{"compound": "TlBS2", "space_group": "R-3m", "system": "at 300 K", "method": "r²SCAN", "κ_lat [W/(m·K)]": 0.85, "isotopically pure lattice thermal conductivity [W/(m·K)]": 0.86, "κ_lat (grain size 100 nm) [W/(m·K)]": 0.79, "thermal diffusivity α (lattice only) [mm²/s]": 0.54, "constant-volume volumetric heat capacity ρc_v [MJ/(m³ K)]": 1.56, "heat-capacity-weighted anharmonic phonon linewidth as a percentage of frequency": 3.4}
{"compound": "LiNbO2", "space_group": "P63/mmc", "method": "r²SCAN", "dE_g/dT at 300 K [meV/K]": -0.49, "energy gap shift due to zero-point motion [meV]": -266, "band gap renormalization at 300 K [meV]": -342, "change in band gap from 0 to 300 K [meV]": -76, "mean ε_∞": 8.30}
{"compound": "Zr2Ti3Rh", "space_group": "R-3m", "method": "r²SCAN", "ω_p [eV]": 3.03, "r.m.s. Fermi speed [×10⁵ m/s]": 2.43, "product of resistivity and mean free path [×10⁻¹⁶ Ω m²]": 14.1, "ħω_p,min [eV]": 2.86, "largest intraband plasma frequency [eV]": 3.34, "best-axis ρλ [×10⁻¹⁶ Ω m²]": 12.4}
{"compound": "CsScMo2O8", "space_group": "P-3m1", "system": "F on O's site, site 2d at 1/3 2/3 0.06", "method": "r²SCAN with HSE06 band edges", "remark": "further charges may be stable", "zero-phonon transition energy for hole capture by the q = 0 defect [eV]": 3.97, "relaxation energy for hole capture in charge state 0 [eV]": 1.30, "mean phonon energy ħω for hole capture at q = 0 [meV]": 82, "lower bound on the Huang–Rhys factor S for hole capture in charge state 0": 15.8, "classical energy barrier for hole capture by multiphonon emission at charge 0 [eV]": 1.37, "peak photon energy emitted if hole capture by the 0 charge state is radiative [eV]": 2.67}
{"compound": "hexagonal Nb4C2BiAs", "space_group": "P-6m2", "method": "r²SCAN", "electron occupation of the 6p subshell per bismuth atom": 3.3, "occupied Bi 6p band center relative to the Fermi level [eV]": -3.83, "electron occupation of the 4s subshell per arsenic atom": 1.5, "occupied As 4s band center relative to the Fermi level [eV]": -11.88, "electron occupation of the 4p subshell per arsenic atom": 3.6, "occupied As 4p band center relative to the Fermi level [eV]": -3.95}
{"compound": "monoclinic Ca2Ag3Sn2", "space_group": "C2/m", "method": "r²SCAN", "V_zz at the Ca nucleus [×10²¹ V/m²]": 0.73, "(V_xx − V_yy)/V_zz at the Ca site": 0.10, "modulus of the calcium nuclear quadrupole coupling e²Qq/h [MHz]": 0.716, "highest pure quadrupole resonance frequency of calcium [MHz]": 0.153, "V_zz at the Sn nucleus [×10²¹ V/m²]": 14.8, "(V_xx − V_yy)/V_zz at the Sn site": 0.87}
{"compound": "tetragonal Zr8Rh", "space_group": "I4/mmm", "method": "r²SCAN", "Zr 4d contribution to N(E_F) in states per eV per Zr atom": 1.30, "Rh 4d contribution to N(E_F) in states per eV per Rh atom": 0.37}
{"compound": "β-Ga1.75In0.25O3/β-AlGa0.75In0.25O3 heterojunction, coherently strained to (010)-oriented β-AlGa0.75In0.25O3", "method": "a dielectric-dependent hybrid with spin–orbit coupling", "remark": "this method failed a lab check: barrier for holes", "VBO (β-Ga1.75In0.25O3 − β-AlGa0.75In0.25O3) [eV]": 0.049}
{"compound": "TmOs2", "space_group": "P63/mmc", "method": "r²SCAN", "Re ε_r at 633 nm wavelength": -2.0, "ε″(633 nm)": 34}
{"compound": "monoclinic CuGeSiP3", "space_group": "Cm", "method": "r²SCAN", "remark": "without LO-TO splitting", "ω_max(Γ) [cm⁻¹]": 503}
{"compound": "orthorhombic Rb2Mg5As4", "space_group": "Cmcm", "system": "Rb self-interstitial", "method": "HSE06", "trap level E_t − E_v (+/0) [eV]": 2.09, "trap depth E_c − E_t (+/0) [eV]": 0.02}
{"compound": "Pm-3m ScAl3(110) on Pnma TiB(101)", "method": "r²SCAN+rVV10", "interfacial work of separation [J/m^2]": 3.50, "closest atomic contact across the interface [Å]": 2.16, "work function of ScAl3 minus that of TiB [eV]": 0.86}
{"compound": "monoclinic Ag2HgSiSSe3", "space_group": "Cm", "method": "PET-MAD-S 1.6 (machine-learned potential)", "remark": "without LO-TO splitting", "ω_max(Γ) [cm⁻¹]": 478}
{"compound": "Cs2KCuF6", "space_group": "Fm-3m", "system": "-2.4% biaxial strain in the (111) plane", "method": "PBEsol+U+SOC", "maximum local spin moment [μ_B]": 1.169, "maximum absolute local orbital moment [μ_B]": 0.110}
{"compound": "PbBi2Se4", "space_group": "R-3m", "method": "r²SCAN+rVV10", "energy separation ΔE to the next valence band [eV]": 0.60}
{"compound": "tetragonal La2ScAg3", "space_group": "P4/mmm", "method": "HSEsol", "frequency of the lowest Γ-point optical mode (negative values denote imaginary frequencies) [cm⁻¹]": 55.36}
{"compound": "rhombohedral Sc4Pt2Au", "space_group": "R-3m", "method": "r²SCAN", "hyperbolic bandwidth [eV]": 0.00, "average imaginary part of the interband relative permittivity (800–2500 nm)": 38}
{"compound": "triclinic C14H28CoN2O12", "space_group": "P-1", "method": "r²SCAN+U+rVV10 shifted to the HSE06 gap", "RI at 589 nm (vibration direction 41° from b)": 1.50, "n(589 nm) at 30° from the a axis": 1.75, "index of refraction at 589 nm for light polarized 21° from the c-axis": 1.81}
{"compound": "tetragonal Hf2ZrGeO8", "space_group": "I-42m", "system": "electrons in the conduction band", "method": "r²SCAN with spin–orbit coupling", "maximum PF/τ at 300 K [×10¹⁰ W/(m K² s)]": 13, "maximum PF/τ at 600 K [×10¹⁰ W/(m K² s)]": 13, "maximum PF/τ at 900 K [×10¹⁰ W/(m K² s)]": 12}
{"compound": "tetragonal Ta4GaSi", "space_group": "P4/mcc", "method": "r²SCAN", "mean atomic volume [A^3/atom]": 16.4}
{"compound": "La2Ir2Cu", "space_group": "C2/c", "method": "r²SCAN", "modulus of the copper nuclear quadrupole coupling e²Qq/h [MHz]": 25.8, "highest pure quadrupole resonance frequency of copper [MHz]": 13.1}
{"compound": "triclinic Sr3LaFe2Ta2O12", "space_group": "P1", "method": "r²SCAN+U", "hull distance [meV per atom]": 5, "theoretical density [g/cm³]": 6.95, "formation energy E_f calculated with spin–orbit coupling (SOC) [eV/atom]": -3.085}
{"compound": "monazite-(Nd) (NdPO4)", "method": "r²SCAN", "ratio of bulk to shear moduli (K/G)": 2.03, "longitudinal wave speed c_L [km s⁻¹]": 6.23, "transverse sound velocity [km s⁻¹]": 3.40, "average sound speed v_avg [km s⁻¹]": 3.79, "Debye temperature [K]": 489, "minimum lattice thermal conductivity κ_min [W/(m·K)]": 1.4}
{"compound": "trigonal HgGeAsBr", "space_group": "P3m1", "method": "r²SCAN with spin–orbit coupling", "magnitude of the valence-band spin splitting [meV]": 63, "conduction-band spin splitting [meV]": 26}
{"compound": "orthorhombic CdSnP2", "space_group": "Pmn21", "method": "SevenNet-0 (machine-learned potential)", "mean atomic volume [A^3/atom]": 26.6}
{"compound": "Pu(OH)2Cl", "space_group": "P21/m", "method": "r²SCAN+U", "formation energy [eV/atom]": -2.19}
{"compound": "tetragonal NbRu5Ga4", "space_group": "P4/mmm", "method": "r²SCAN", "incompressibility [GPa]": 229}
{"compound": "monoclinic Ni2Pt", "space_group": "P2/m", "method": "r²SCAN", "maximum magnetic moment on an individual atom [μ_B]": 1.01, "spontaneous magnetization [T]": 0.65, "Fermi-level spin polarization magnitude [%]": 56, "energy of the lowest non-ferromagnetic order relative to the ferromagnetic state [meV per magnetic atom]": 10}
{"compound": "monoclinic HfAs8O18", "space_group": "C2/c", "system": "substitutional Cl impurity at the O site, 8f site at (0.2, 0.44, 0.56)", "method": "r²SCAN with HSE06 band edges", "trap level E_t − E_v (+/-) [eV]": 2.37, "trap depth E_c − E_t (+/-) [eV]": 2.78}
{"compound": "hexagonal MgNi3Rh3P4", "space_group": "P-6m2", "method": "r²SCAN", "400–700 nm absorption cross section per volume of a sphere in water in the small-particle limit [μm²/μm³]": 15, "700–1350 nm absorption cross section per volume of a sphere in water in the small-particle limit [μm²/μm³]": 5.3}
{"compound": "tetragonal GdCoAl4Si2", "space_group": "P4/mmm", "method": "r²SCAN", "V_zz at the Gd nucleus [×10²¹ V/m²]": 8.40, "(V_xx − V_yy)/V_zz at the Gd site": 0.02, "modulus of the gadolinium nuclear quadrupole coupling e²Qq/h [MHz]": 258, "highest pure quadrupole resonance frequency of gadolinium [MHz]": 129, "V_zz at the Co nucleus [×10²¹ V/m²]": 2.20, "(V_xx − V_yy)/V_zz at the Co site": 0.03}
{"compound": "monoclinic AuP2O6", "space_group": "C2/c", "method": "r²SCAN", "⟨q_Bader⟩(Au) [e]": 1.12, "⟨q_Bader⟩(P) [e]": 3.87, "⟨q_Bader⟩(O) [e]": -1.48}